First-principles data

compound & symmetry & method & remark & result \\
\hline
Fe(110)/Ca-terminated orthorhombic perovskite-type CaSnO$_3$(010) interface & - & r²SCAN+rVV10 & this method failed a lab check: a work of adhesion's change between two substrates & ideal work of separation 1.42 J/m^2; work of adhesion (limited to the metal's work of cohesion) 1.42 J/m^2; Young's contact angle 120 degrees \\
LiPu3Br8 & R-3m & r²SCAN+rVV10 & - & shortest Li–Br distance 2.81 Å; shortest Pu–Br distance 2.95 Å \\